MgZr2In in I4/mmm, no. 139 / r2SCAN meta-GGA / hull distance: 43 meV atom⁻¹ / cohesive energy: 4.11 eV atom⁻¹ / density of states at the Fermi level: 0.72 per eV per atom / unenhanced Sommerfeld coefficient γ: 6.76 mJ/(mol K²) / ρ_calc: 6.11 g/cc
BaAuIn4 in Cmcm / r2SCAN meta-GGA / hull distance: 45 meV atom⁻¹ / cohesive energy: 3.00 eV atom⁻¹ / density of states at the Fermi level: 0.29 per eV per atom / unenhanced Sommerfeld coefficient γ: 4.14 mJ/(mol K²) / ρ_calc: 8.16 g/cc / heat of formation with spin-orbit effects included: -0.500 eV atom⁻¹
BaSr2Sc2O5I2 in I4/mmm, no. 139 / a learned potential, harmonic, on a structure that the potential relaxed and DFT didn't / edge ratio ν_high/ν_low of the lowest-lying vibrational band gap predicted by an ML potential (1 for a gapless spectrum): 1.06 / zero-point energy from a machine-learned potential: 46.8 meV atom⁻¹ / vibrational contribution to the entropy at T = 298 K (ML potential): 340 J/(mol K)
D022-MgAl3 in I4/mmm, no. 139 / r2SCAN meta-GGA / hull distance: 28 meV atom⁻¹ / cohesive energy: 3.10 eV atom⁻¹ / density of states at the Fermi level: 0.36 per eV per atom / unenhanced Sommerfeld coefficient γ: 3.40 mJ/(mol K²) / ρ_calc: 2.52 g/cc
CsTa(PO4)2 in C2/m / r²SCAN+rVV10, harmonic / high-to-low edge ratio of the lowest-lying vibrational band gap at the r2SCAN level (1 if no gap opens): 1.11 / r2SCAN zero-point vibrational energy: 86.6 meV atom⁻¹ / lattice vibrational entropy (r2SCAN, T = 298 K): 242 J/(mol K)
MgIrPt2 in Cmmm, no. 65 / r2SCAN meta-GGA / hull distance: 71 meV atom⁻¹ / cohesive energy: 5.52 eV atom⁻¹ / density of states at the Fermi level: 0.67 per eV per atom / unenhanced Sommerfeld coefficient γ: 6.28 mJ/(mol K²) / ρ_calc: 16.9 g/cc / heat of formation with spin-orbit effects included: -0.457 eV atom⁻¹
K2Mn(SeO4)2·2H2O in P-1, no. 2 / r²SCAN+U / molar heat capacity at constant volume at 50 K: 80 J/(mol K) / molar heat capacity at constant volume at 100 K: 165 J/(mol K) / molar heat capacity at constant volume at 200 K: 262 J/(mol K) / molar heat capacity at constant volume at 298 K: 317 J/(mol K) / molar heat capacity at constant volume at 600 K: 391 J/(mol K) / molar heat capacity at constant volume at 1000 K: 426 J/(mol K)
a-Zr0.53Cu0.2Ni0.16Ta0.11 / r2SCAN meta-GGA (remark: a learned potential made the glass) / density of states at the Fermi level: 0.91 per eV per atom / bare linear-in-T coefficient of the electronic specific heat: 2.6 ×10⁻⁴ k_B/K per atom
Nb12MoW3 in I4/mmm, no. 139, (001) plane strained biaxially by +0.5% / PBEsol+DMFT / Sommerfeld coefficient γ: 46.86 mJ/(mol K²)
CuPtWO6 in Pc / r2SCAN meta-GGA / vibrational entropy at 50 K: 9.9 J/(mol K) / vibrational entropy at 100 K: 38.7 J/(mol K) / vibrational entropy at 200 K: 106.2 J/(mol K) / vibrational entropy at 298 K: 165.6 J/(mol K) / vibrational entropy at 600 K: 297.9 J/(mol K) / vibrational entropy at 1000 K: 405.9 J/(mol K)
RhAsS in P213, no. 198 / r2SCAN meta-GGA / minimum optical phonon frequency ω_min at the Γ point (imaginary modes negative): 145.9 cm⁻¹ / orientation-averaged linear thermal expansion coefficient αL(300 K): 6.854 ppm/°C / Grüneisen coefficient at a temperature of 300 K: 1.434 / heat capacity at room temperature under constant pressure: 66.42 J/(mol K) / S at 298.15 K: 70.53 J/(mol K)
CoNiW2P4 in P-3m1, no. 164, under +3% shear between [0001] and [1-100] / PBEsol+DMFT / Sommerfeld coefficient γ: 7.392 mJ/(mol K²)
Sr4Pd in Pm-3m, no. 221 / r2SCAN meta-GGA / hull distance: 14 meV atom⁻¹ / cohesive energy: 2.54 eV atom⁻¹ / density of states at the Fermi level: 0.68 per eV per atom / unenhanced Sommerfeld coefficient γ: 8.05 mJ/(mol K²) / ρ_calc: 3.33 g/cc
Ce3NiPt2InSn2 in Amm2, no. 38 / r2SCAN meta-GGA / hull distance: 0.0 meV atom⁻¹ / cohesive energy: 5.06 eV atom⁻¹ / density of states at the Fermi level: 0.81 per eV per atom / unenhanced Sommerfeld coefficient γ: 17.19 mJ/(mol K²) / ρ_calc: 10.01 g/cc / heat of formation with spin-orbit effects included: -0.959 eV atom⁻¹
Hf2TaV3N6 in R32, no. 155, keeping the Hf2TaNb3N6 lattice / PBEsol+DMFT / Sommerfeld coefficient γ: 15.44 mJ/(mol K²)
La2Mn3FeGe4 in P-4m2, no. 115 / r2SCAN meta-GGA / hull distance: 21 meV atom⁻¹ / cohesive energy: 4.36 eV atom⁻¹ / density of states at the Fermi level: 0.34 per eV per atom / unenhanced Sommerfeld coefficient γ: 8.0 mJ/(mol K²) / ρ_calc: 6.76 g/cc
SrRhAl5 in P4/mmm / r2SCAN meta-GGA / hull distance: 172 meV atom⁻¹ / cohesive energy: 3.99 eV atom⁻¹ / density of states at the Fermi level: 0.29 per eV per atom / unenhanced Sommerfeld coefficient γ: 4.76 mJ/(mol K²) / ρ_calc: 4.00 g/cc
SrPd4Sn2 in I4/mcm, no. 140 / r2SCAN meta-GGA / hull distance: 0.0 meV atom⁻¹ / cohesive energy: 4.21 eV atom⁻¹ / density of states at the Fermi level: 0.38 per eV per atom / unenhanced Sommerfeld coefficient γ: 6.30 mJ/(mol K²) / ρ_calc: 8.81 g/cc / heat of formation with spin-orbit effects included: -0.673 eV atom⁻¹
GdNi4B in P6/mmm, no. 191 / r²SCAN+DMFT at 600 K with a fixed double counting / magnetic-ion contribution to the states at the poorer edge of the DMFT gap (0 if there is no gap or a wide band sets it): 0.00 % / electronic heat capacity coefficient by DMFT: 5.10 mJ/(mol K²)
RhIr2Zn5 in I4/mmm, no. 139 / r2SCAN meta-GGA / hull distance: 23 meV atom⁻¹ / cohesive energy: 3.69 eV atom⁻¹ / density of states at the Fermi level: 0.29 per eV per atom / unenhanced Sommerfeld coefficient γ: 5.36 mJ/(mol K²) / ρ_calc: 12.55 g/cc / heat of formation with spin-orbit effects included: -0.303 eV atom⁻¹
TaNi4B2 in Cmmm, no. 65 / r2SCAN meta-GGA / hull distance: 69 meV atom⁻¹ / cohesive energy: 5.95 eV atom⁻¹ / density of states at the Fermi level: 0.71 per eV per atom / unenhanced Sommerfeld coefficient γ: 11.69 mJ/(mol K²) / ρ_calc: 10.58 g/cc / heat of formation with spin-orbit effects included: -0.388 eV atom⁻¹
CaCo2P2 in P4/nmm, no. 129 / PBEsol+DMFT / Sommerfeld coefficient γ: 9.380 mJ/(mol K²)
stibnite Sb2S3 / r²SCAN+rVV10 / molar heat capacity at constant volume at 50 K: 41.0 J/(mol K) / molar heat capacity at constant volume at 100 K: 77.5 J/(mol K) / molar heat capacity at constant volume at 200 K: 107.5 J/(mol K) / molar heat capacity at constant volume at 298 K: 116.5 J/(mol K) / molar heat capacity at constant volume at 600 K: 122.5 J/(mol K) / molar heat capacity at constant volume at 1000 K: 124.0 J/(mol K) [experiment: heat capacity 117.74 J/(mol K) (298 K)]
MgBeSn2As4 in I-4, no. 82 / PET-OMAD-S (machine-learned potential) / minimum optical phonon frequency ω_min at the Γ point (imaginary modes negative): 63.11 cm⁻¹ / orientation-averaged linear thermal expansion coefficient αL(300 K): 4.517 ppm/°C / Grüneisen coefficient at a temperature of 300 K: 0.491 / heat capacity at room temperature under constant pressure: 181.52 J/(mol K) / S at 298.15 K: 263.84 J/(mol K)